DFT results

Formula & Space group & Theory & Absolute value of the spin moment μ_S at the Pu site (SOC included) [μB] & net spin magnetic moment including spin–orbit interaction [μB per formula unit] \\
\hline
Rb4CaPu3O12 & Im-3m & r²SCAN+U & 1.80 & 5.65 \\